Calculated properties

HSE predicts that a pair made of a tungsten-for-indium substitution and a zinc-for-indium substitution in bixbyite indium sesquioxide (#206) (remark: shallow levels aren't counted) has a charge state with the lowest formation energy at every EF in the gap of 2 e.
HSE gives a fluorine-for-oxygen substitution in B1 magnesia (remark: shallow levels aren't counted) a charge state with the lowest formation energy at every EF in the gap of 1 e.